{"formula": "SiHSeF", "sg": "Pm, monoclinic", "xc": "r2SCAN+rVV10", "total magnetic moment [μB per formula unit]": 0.00}
{"formula": "Mn17Si2C4", "sg": "P21/m", "xc": "DFT-r2SCAN", "magnetic moment [μB per formula unit]": 0.00}
{"formula": "mercury gallium oxide HgGa2O4", "sg": "Fd-3m, cubic", "xc": "DFT-r2SCAN", "total spin moment [μB per formula unit]": 0.00}
{"formula": "lead samarium zirconium oxide PbSm2ZrO7", "sg": "Pmm2, orthorhombic", "xc": "DFT-r2SCAN", "remark": "4f moments left out", "magnetic moment [μB per formula unit]": 0.00}
{"formula": "hafnium tin carbide MAX phase", "xc": "DFT-r2SCAN", "magnetic moment [μB/formula unit]": 0.00}
{"formula": "tantalum cobalt sulfide TaCo3S4", "sg": "P-43m, cubic", "xc": "DFT (LDA)", "remark": "not the ground state", "total magnetic moment per formula unit [μB]": 5.55}
{"formula": "nickel sulfide Ni3S8", "sg": "R-3, rhombohedral", "xc": "DFT-r2SCAN", "remark": "the magnetic order is undecided", "magnetic moment [μB/formula unit]": 1.07}
{"formula": "KLiPaS3", "sg": "Cmcm", "xc": "DFT-r2SCAN", "magnetic moment per formula unit [μB]": 0.00}
{"formula": "Cu2ZnSnTe3Se", "sg": "Cm", "xc": "r2SCAN+rVV10", "total magnetic moment per formula unit [μB]": 0.00}
{"formula": "KMnF4·H2O", "sg": "C2/c", "xc": "r2SCAN+U", "net magnetic moment [μB per formula unit]": 0.00}
{"formula": "Ba2Ge2Bi", "sg": "P21/m, monoclinic", "xc": "DFT-r2SCAN", "net moment per formula unit [μB]": 0.00}
{"formula": "CsAlTeS", "sg": "P-1", "xc": "HSEsol", "total spin moment per formula unit [μB]": 0.00}
{"formula": "ε-NbN", "sg": "P63/mmc", "xc": "DFT-r2SCAN", "net magnetic moment [μB/formula unit]": 0.00}
{"formula": "intermetallic LiSc3Cu8", "sg": "R3m, rhombohedral", "xc": "DFT-r2SCAN", "magnetic moment [μB per formula unit]": 0.00}
{"formula": "chromium nickel silicide CrNi12Si3", "sg": "P4/mmm, tetragonal", "xc": "DFT-r2SCAN", "remark": "the magnetic order is undecided", "total magnetic moment [μB per formula unit]": 1.84}
{"formula": "intermetallic ScTaAl4", "sg": "F-43m, cubic", "xc": "DFT-r2SCAN", "total magnetic moment [μB per formula unit]": 0.00}